## tetragonal Ga1 O6 Sr2 Ta1 (I4/m, no. 87), (121) surface plane
r²SCAN results
surface formation energy: 1.31 J/m^2

## monoclinic As3 Ba2 U1 (C2/m, no. 12), (131) surface plane
r²SCAN results
surface formation energy: 0.50 J/m^2

## triclinic B2 Fe1 Mn1 O6 (P-1, no. 2), (011) surface plane, outermost layer 2 O, subsurface MnFeB2O2
r2SCAN+U results
surface formation energy: 0.63 J/m^2

## tetragonal Nb7 Ti1 (I4/mmm, no. 139), (116) surface plane
PBEsol results
surface formation energy: 2.36 J/m^2

## monoclinic O3 Re1 Sr1 (C2/m, no. 12), (110) surface plane, 15.6 Å film
HSE06 results
remark: doubtful: it includes the strain energy of another functional's geometry
surface formation energy: 0.79 J/m^2

## cubic In1 Ni6 Y12 (Im-3, no. 204), (411) surface plane
r²SCAN results
surface formation energy: 1.27 J/m^2

## tetragonal Ni2 Sn1 U2 (P4/mbm, no. 127), (100) surface plane, 13.3 Å film
PET-OMat-S (machine-learned potential) results
surface formation energy: 1.51 J/m^2

## rocksalt MnN (Fm-3m, no. 225), (210) surface plane, outermost layer MnN, subsurface MnN
r²SCAN results
surface formation energy: 1.49 J/m^2

## tetragonal Al1 Ca4 Zn1 (P4/mmm, no. 123), (110) surface plane, 7.8 Å film
MACE-MPA-0 (machine-learned potential) results
surface formation energy: 0.56 J/m^2

## trigonal Ba1 Bi3 K2 O9 (P-3m1, no. 164), (02-21) surface plane
r²SCAN results
surface formation energy: 0.89 J/m^2

## tetragonal Co1 Hf2 (I4/mcm, no. 140), (211) surface plane
r²SCAN results
surface formation energy: 2.09 J/m^2

## tetragonal Mg2 Se4 Si1 (I-4, no. 82), (112) surface plane
r2SCAN+rVV10 results
remark: may be polar
surface formation energy: 1.00 J/m^2